Simulation summary

Calculations on RbCs<sub>3</sub>Br<sub>4</sub> (#166) with HSEsol yield a magnetic moment per formula unit of 0.00 μB.
With revTPSS, we obtain for Ni2PBr (P3m1) (remark: another spin order may be lower) a magnetic moment per formula unit of 0.78 μB.
Calculations on NpCsF<sub>6</sub> (#148) with r2SCAN+U yield a magnetic moment per formula unit of 2.0 μB.
With r²SCAN, we obtain for CoFe<sub>7</sub> (#225) (remark: another spin order may be lower) a magnetic moment per formula unit of 21.40 μB.
Calculations on Ir<sub>2</sub>MgO<sub>6</sub> (#136) with r²SCAN yield a magnetic moment per formula unit of 0.00 μB.
Calculations on La5Si3 (I4/mcm) with GGA-PBE yield a magnetic moment per formula unit of 0.00 μB.
With r²SCAN, we obtain for TaIrNa<sub>2</sub>O<sub>6</sub> (#14) a magnetic moment per formula unit of 2.0 μB.
Calculations on VMo3C4 (R3m) with r²SCAN yield a magnetic moment per formula unit of 0.58 μB.
Calculations on Co6CuP4 (P-6m2) with r²SCAN yield a magnetic moment per formula unit of 0.00 μB.
With r²SCAN, we obtain for BeCu<sub>2</sub>SiTe<sub>4</sub> (#121) a magnetic moment per formula unit of 0.00 μB.
With r²SCAN, we obtain for SnPtMg<sub>2</sub> (#194) a magnetic moment per formula unit of 0.00 μB.
Calculations on LaNb8N (P4/nmm) with r²SCAN yield a magnetic moment per formula unit of 0.00 μB.
Calculations on SnIn<sub>3</sub>Ni<sub>4</sub>O<sub>12</sub> (#146) with r²SCAN yield a magnetic moment per formula unit of 0.00 μB.
Calculations on Cr3Au5 (Cmmm) with HSE (remark: not the ground state) yield a magnetic moment per formula unit of 13.64 μB.
Calculations on Fe<sub>8</sub>Ti<sub>3</sub>ScSi<sub>4</sub> (#221) with r²SCAN (remark: the magnetic order is undecided) yield a magnetic moment per formula unit of 0.62 μB.
With GGA-PBEsol, we obtain for 2H-BaMnO3 (P63/mmc) (remark: not the ground state) a magnetic moment per formula unit of 3.0 μB.